compound & symmetry & theory & E_above_hull [meV atom⁻¹] & E_coh [eV per atom] & calculated density [g cm⁻³] \\
\hline
Br6 Ga1 Li2 Sc1 & R3 & r²SCAN+rVV10 & 67 & 3.48 & 3.82 \\